Computed values

Q: What does PBEsol give for CoPt3Ni2Ti3 (space group Imm2)?
A: The unit-cell volume (18 atoms) is 257.4 Å³ and the volume per atom is 14.30 Å³.

Q: What does HSE06 give for monoclinic Ta<sub>5</sub>Al (space group C2/m, No. 12)?
A: The unit cell volume (Z = 2) is 213.9 Å³.

Q: What does r²SCAN give for cubic Ti<sub>3</sub>CdO (space group Pm-3m, No. 221)?
A: The volume of the conventional unit cell (5 atoms) is 73.40 Å³.

Q: What does PBEsol give for tetragonal MgLaNO (space group P4/mmm, No. 123)?
A: The cell volume V (4 atoms) is 60.28 Å³ and the volume per atom is 15.07 Å³.

Task: estimate the r²SCAN result for cubic BaRhSn (space group P2<sub>1</sub>3, No. 198).
Answer: cell volume V (12 atoms) 359.9 Å³

Task: estimate the r²SCAN result for monoclinic LaGdMgHfO<sub>6</sub> (space group P2<sub>1</sub>, No. 4).
Answer: volume of the conventional unit cell (Z = 2) 255.2 Å³ and volume per atom 12.76 Å³

Q: What does r²SCAN give for monoclinic Ta<sub>2</sub>NiGe (space group P2<sub>1</sub>/m, No. 11)?
A: The unit cell volume is 122.2 Å³ and the number of formula units Z is 2.

Task: estimate the r2SCANh result for PbS (space group P4/ncc).
Answer: unit-cell volume 1099 Å³ and number of atoms in the cell 40